Simulation summary

With PBEsol, we obtain for orthorhombic ScAuSTe (Pmm2, No. 25) a unit cell volume of 88.66 Å³ and a number of formula units Z of 1. Calculations on HfTiZnGa (I-4m2) with r2SCAN+SOC yield a unit cell volume of 132.6 Å³ and a number of formula units Z of 2.